* trigonal BaSrSe2O8 (space group P-3m1): MACE-MPA-0 (machine-learned potential) unit-cell volume (12 atoms) 232.0 Å³, volume per atom 19.33 Å³
* orthorhombic CrAlF5 (space group Immm): MACE-MPA-0 (machine-learned potential) volume of the unit cell (14 atoms) 174.0 Å³
* trigonal TaSi5C6 (space group P3m1): GFN1-xTB (tight binding) cell volume V (12 atoms) 140.5 Å³
* tetragonal FePd9In2 (space group P4/mmm): r2SCAN cell volume V (Z = 1) 185.4 Å³
* triclinic KH3As4O12 (space group P1): r2SCAN unit cell volume (20 atoms) 241.8 Å³
* cubic Ga4Sb3P (space group P-43m): HSE06 unit cell volume 212.7 Å³, number of atoms in the cell 8
* tetragonal Zn6Te3S2Se (space group P-4m2): PBEsol cell volume V (12 atoms) 286.8 Å³
* rhombohedral silver tantalate (space group R-3c): MS2 volume of the unit cell (hexagonal axes, Z = 6) 360.9 Å³
* monoclinic Y6FeNi (space group P2_1/m): r2SCAN unit-cell volume (Z = 2) 430.7 Å³
* orthorhombic Hf3ZrC2N2 (space group Pmm2): r2SCAN unit cell volume (8 atoms) 97.58 Å³
* rhombohedral NaLi5Se6 (space group R32): SevenNet-0 (machine-learned potential) cell volume V (hexagonal axes) 741.6 Å³, number of formula units Z 3
* hexagonal TaAl (space group P6_3/mmc): vdW-DF2 conventional cell volume 72.04 Å³, number of formula units Z 2
* orthorhombic Rh2CoNiTiAl3 (space group Amm2): PET-OMat-S (machine-learned potential) unit cell volume 211.6 Å³, number of formula units Z 2
* trigonal RbZnLuBr6 (space group P312): HSE06 unit cell volume 329.3 Å³, number of formula units Z 1
* orthorhombic WSi5C6 (space group C222): PBEsol cell volume 260.9 Å³, number of atoms in the cell 24, volume per atom 10.87 Å³
* monoclinic LiGaGe2Si5As2 (space group Cm): r²SCAN+rVV10 unit cell volume (Z = 6) 1367 Å³
* hexagonal RbYMn2O6 (space group P-6m2): SevenNet-l3i5 (machine-learned potential) unit cell volume 129.9 Å³, number of formula units Z 1
* chalcopyrite ZnSnP2 (space group I-42d): PBE unit-cell volume 371.8 Å³, number of formula units Z 4, volume per atom 23.24 Å³
* tetragonal BaCuAlSi2 (space group I-4m2): HISS volume of the conventional unit cell (10 atoms) 197.2 Å³
* monoclinic MgZnAl4O8 (space group Cm): r2SCAN volume of the conventional unit cell 272.1 Å³, number of formula units Z 2
* rhombohedral Ga5PAsSb3 (space group R3m): PBEsol unit cell volume (hexagonal axes, 30 atoms) 768.8 Å³
* AlGa3P4 (space group Amm2): r²SCAN+D3(BJ) volume of the conventional unit cell 338.1 Å³, number of atoms in the cell 16
* rhombohedral Sc4Pd2Al (space group R-3m): r2SCAN volume of the unit cell (hexagonal axes) 421.2 Å³, number of atoms in the cell 21
* monoclinic Na3LiRu4O8 (space group C2/m): PBEsol unit cell volume (32 atoms) 301.8 Å³
* tetragonal Rb2InScSe4 (space group I-42m): PBEsol cell volume 469.5 Å³, number of atoms in the cell 16
* trigonal SrHfTeO6 (space group P312): SevenNet-l3i5 (machine-learned potential) cell volume (Z = 1) 136.8 Å³
* orthorhombic Mn3Co (space group Cmcm): r2SCAN unit cell volume (16 atoms) 205.9 Å³
* orthorhombic SrEuAu2P2 (space group Imm2): PBEsol conventional cell volume 522.0 Å³, number of formula units Z 4
* CsNiCl3-type cesium cadmium bromide: r2SCAN conventional cell volume (10 atoms) 352.7 Å³
* Sr3GaHO4 (space group I4/mcm): r2SCAN cell volume (36 atoms) 518.8 Å³
* La3Te4 (space group I-43d): vdW-DF-cx unit cell volume (Z = 4) 873.0 Å³
* orthorhombic LaRuSi3 (space group Fmm2): PBEsol volume of the conventional unit cell (20 atoms) 354.3 Å³